At the r²SCAN level, monoclinic Sr₃PtZn (space group P2₁/m, #11) shows a shear modulus of elasticity of 11.1 GPa, an elastic modulus of 28.7 GPa, a Poisson ratio (ν) of 0.30, a theoretical density of 5.08 g/cm3, a bulk modulus under hydrostatic loading of 23.2 GPa and an elastic anisotropy index Aᵁ of 1.8.

According to r²SCAN, Nb2V3W (space group R-3m) has a shear modulus of elasticity of 76.1 GPa, an elastic modulus of 204 GPa, a Poisson ratio (ν) of 0.34, a theoretical density of 9.23 g/cm3, a bulk modulus under hydrostatic loading of 215 GPa and an elastic anisotropy index Aᵁ of 0.06.

According to r²SCAN, Ti4RhIr3 (space group I4/mmm) has a shear modulus of elasticity of 81.2 GPa, an elastic modulus of 219 GPa, a Poisson ratio (ν) of 0.34, a theoretical density of 12.2 g/cm3, a bulk modulus under hydrostatic loading of 235 GPa and an elastic anisotropy index Aᵁ of 0.25.

At the r²SCAN level, cubic Nb₃Pt₂N (space group P4₁32, #213) shows a shear modulus of elasticity of 102 GPa, an elastic modulus of 272 GPa, a Poisson ratio (ν) of 0.33, a theoretical density of 13.1 g/cm3, a bulk modulus under hydrostatic loading of 269 GPa and an elastic anisotropy index Aᵁ of 0.06.

According to r2SCAN+rVV10, triclinic C₁₆H₃₀CrO₄P₂ (space group P1̄, #2) has a shear modulus of elasticity of 5.8 GPa, an elastic modulus of 15.0 GPa, a Poisson ratio (ν) of 0.28, a theoretical density of 1.42 g/cm3, a bulk modulus under hydrostatic loading of 10.7 GPa and an elastic anisotropy index Aᵁ of 1.9.

According to r²SCAN, tetragonal La₅Mg₄In (space group P4/mmm, #123) has a shear modulus of elasticity of 19.3 GPa, an elastic modulus of 49.0 GPa, a Poisson ratio (ν) of 0.27, a theoretical density of 4.78 g/cm3, a bulk modulus under hydrostatic loading of 35.2 GPa and an elastic anisotropy index Aᵁ of 3.8.

At the r²SCAN level, tetragonal ZrVGe (space group I4/mmm, #139) shows a shear modulus of elasticity of 85.4 GPa, an elastic modulus of 211 GPa, a Poisson ratio (ν) of 0.24, a theoretical density of 6.94 g/cm3, a bulk modulus under hydrostatic loading of 132 GPa and an elastic anisotropy index Aᵁ of 1.3.

At the r²SCAN level, triclinic BiSb₂AsO₆ (space group P1̄, #2) shows a shear modulus of elasticity of 18 GPa and an elastic modulus of 44 GPa.

According to GGA-PBEsol, Mg2HfB6 (space group Cmmm) has a shear modulus of elasticity of 167 GPa and an elastic modulus of 387 GPa.

According to r2SCAN+U, monoclinic CaLa₃Fe₄O₁₂ (space group Pm, #6) has a shear modulus of elasticity of 80.4 GPa, an elastic modulus of 209 GPa, a Poisson ratio (ν) of 0.30, a theoretical density of 6.10 g/cm3, a bulk modulus under hydrostatic loading of 172 GPa and an elastic anisotropy index Aᵁ of 0.14.

According to r2SCAN+rVV10, orthorhombic Ga₂Te₂S (space group Imm2, #44) has a shear modulus of elasticity of 20.3 GPa, an elastic modulus of 49.8 GPa, a Poisson ratio (ν) of 0.23, a theoretical density of 5.01 g/cm3, a bulk modulus under hydrostatic loading of 28.7 GPa and an elastic anisotropy index Aᵁ of 1.4.

At the r²SCAN level, monoclinic Mg₄IrAg (space group C2/m, #12) shows a shear modulus of elasticity of 36.6 GPa, an elastic modulus of 92.5 GPa, a Poisson ratio (ν) of 0.26, a theoretical density of 6.11 g/cm3, a bulk modulus under hydrostatic loading of 61.4 GPa and an elastic anisotropy index Aᵁ of 3.9.

At the r2SCAN+rVV10 level, Cd2Zn2TeS3 (space group C2) shows a shear modulus of elasticity of 22 GPa and an elastic modulus of 60 GPa.

According to r²SCAN, kagome FeSn (space group P6/mmm, #191) has a shear modulus of elasticity of 52 GPa and an elastic modulus of 133 GPa.

According to r²SCAN, hexagonal ordered Ta₂Ga₀.₅Al₀.₅C (space group P6̄m2, #187) has a shear modulus of elasticity of 126 GPa and an elastic modulus of 316 GPa.

According to r²SCAN, Ni13Pd4PtIn6N4 (space group P4/mmm) has a shear modulus of elasticity of 63 GPa and an elastic modulus of 171 GPa.

According to r2SCAN+rVV10, orthorhombic POCl₃ (space group Pnma, #62) has a shear modulus of elasticity of 6.8 GPa, an elastic modulus of 16.8 GPa, a Poisson ratio (ν) of 0.24, a theoretical density of 2.16 g/cm3, a bulk modulus under hydrostatic loading of 10.7 GPa and an elastic anisotropy index Aᵁ of 0.62.

At the r²SCAN level, FePd4 (space group I4/m) shows a shear modulus of elasticity of 54 GPa and an elastic modulus of 147 GPa.

At the r²SCAN level, orthorhombic NaCuPO₄ (space group P2₁2₁2₁, #19) shows a shear modulus of elasticity of 37.6 GPa, an elastic modulus of 90.5 GPa, a Poisson ratio (ν) of 0.20, a theoretical density of 3.63 g/cm3, a bulk modulus under hydrostatic loading of 44.7 GPa and an elastic anisotropy index Aᵁ of 0.77.

According to r²SCAN, monoclinic Na₃HgF₇ (space group Cm, #8) has a shear modulus of elasticity of 17 GPa and an elastic modulus of 45 GPa.

At the r2SCAN+rVV10 level, Ga2TeSeS (space group Cc) shows a shear modulus of elasticity of 18.4 GPa, an elastic modulus of 46.3 GPa, a Poisson ratio (ν) of 0.26, a theoretical density of 4.74 g/cm3, a bulk modulus under hydrostatic loading of 29.4 GPa and an elastic anisotropy index Aᵁ of 0.89.

According to r²SCAN, YSc3Zn8 (space group P3m1) has a shear modulus of elasticity of 52.2 GPa, an elastic modulus of 131 GPa, a Poisson ratio (ν) of 0.25, a theoretical density of 6.04 g/cm3, a bulk modulus under hydrostatic loading of 86.8 GPa and an elastic anisotropy index Aᵁ of 0.00.

At the r²SCAN level, orthorhombic Ca₃Ag₂Sn₃ (space group Cmcm, #63) shows a shear modulus of elasticity of 29.0 GPa, an elastic modulus of 73.2 GPa, a Poisson ratio (ν) of 0.26, a theoretical density of 5.49 g/cm3, a bulk modulus under hydrostatic loading of 51.1 GPa and an elastic anisotropy index Aᵁ of 0.10.

According to r²SCAN, Ba2MgAg4Ge3 (space group P-4m2) has a shear modulus of elasticity of 24.8 GPa, an elastic modulus of 64.9 GPa, a Poisson ratio (ν) of 0.31, a theoretical density of 6.67 g/cm3, a bulk modulus under hydrostatic loading of 56.5 GPa and an elastic anisotropy index Aᵁ of 0.63.

At the r²SCAN level, monoclinic Y₂AgP₂O (space group C2/m, #12) shows a shear modulus of elasticity of 36.9 GPa, an elastic modulus of 98.1 GPa, a Poisson ratio (ν) of 0.33, a theoretical density of 5.39 g/cm3, a bulk modulus under hydrostatic loading of 91.4 GPa and an elastic anisotropy index Aᵁ of 3.1.

According to r²SCAN, cubic NbNi₄Pd (space group F4̄3m, #216) has a shear modulus of elasticity of 115 GPa, an elastic modulus of 295 GPa, a Poisson ratio (ν) of 0.29, a theoretical density of 9.90 g/cm3, a bulk modulus under hydrostatic loading of 232 GPa and an elastic anisotropy index Aᵁ of 0.03.

At the r²SCAN level, monoclinic Ca₂AgGa₆ (space group C2/m, #12) shows a shear modulus of elasticity of 27.7 GPa, an elastic modulus of 72.1 GPa, a Poisson ratio (ν) of 0.30, a theoretical density of 5.62 g/cm3, a bulk modulus under hydrostatic loading of 60.2 GPa and an elastic anisotropy index Aᵁ of 0.28.

According to r²SCAN, monoclinic CaScFe₂Si₂C (space group Cm, #8) has a shear modulus of elasticity of 73.7 GPa, an elastic modulus of 176 GPa, a Poisson ratio (ν) of 0.19, a theoretical density of 4.24 g/cm3, a bulk modulus under hydrostatic loading of 95.3 GPa and an elastic anisotropy index Aᵁ of 0.20.

At the r2SCAN+rVV10 level, triclinic Y₁₂Sn₅S₂₈ (space group P1, #1) shows a shear modulus of elasticity of 28 GPa and an elastic modulus of 74 GPa.

According to r2SCAN+U, monoclinic Ca₂MnNb₂O₈ (space group C2/c, #15) has a shear modulus of elasticity of 42.4 GPa, an elastic modulus of 114 GPa, a Poisson ratio (ν) of 0.34, a theoretical density of 4.56 g/cm3, a bulk modulus under hydrostatic loading of 114 GPa and an elastic anisotropy index Aᵁ of 0.74.

According to r²SCAN, hexagonal FeGe (space group P6/mmm, #191) has a shear modulus of elasticity of 66 GPa and an elastic modulus of 165 GPa.

At the r²SCAN level, Ir2VSi (space group P4/mmm) shows a shear modulus of elasticity of 153 GPa, an elastic modulus of 382 GPa, a Poisson ratio (ν) of 0.25, a theoretical density of 14.3 g/cm3, a bulk modulus under hydrostatic loading of 256 GPa and an elastic anisotropy index Aᵁ of 0.29.